{"compound": "BaSr3Ti4O12", "space_group": "P4/mmm", "method": "r2SCAN", "E_f [eV atom⁻¹]": -3.44}
{"compound": "Na2ZnS2", "space_group": "Ibam", "method": "r2SCAN+rVV10 with independent particles and HSE06's gap, where absorption reaches 1 per μm", "photon energy at which the absorption coefficient reaches 1 μm⁻¹ [eV]": 3.68}
{"compound": "Nb4SiTe4", "space_group": "Pbam", "system": "sheet, N = 2 layers", "method": "PBE+D3(BJ)", "cleavage energy [J/m^2]": 0.50}
{"compound": "TlBa2NbO6", "space_group": "Fm-3m", "method": "an optimally tuned hybrid (PBE-based)", "tuned amount of Fock exchange in the short range [%]": 20.5, "Wannier function spread (tuning orbital) [Å²]": 1.66}